{"formula": "trigonal Ni4BC", "sg": "P-3m1", "case": "superlattice with a 2 + 2 repeat", "xc": "r²SCAN", "density of states within about 0.4 eV of the Fermi energy [states/eV per atom]": 0.445}
{"formula": "tetragonal Ti6Al2N", "sg": "I4/mmm", "xc": "r²SCAN", "shear modulus of elasticity [GPa]": 51.3, "Young's modulus E [GPa]": 138, "Poisson's ratio σ": 0.34, "theoretical density [g/cm³]": 4.34, "hydrostatic bulk modulus [GPa]": 143, "elastic anisotropy (universal index)": 4.1}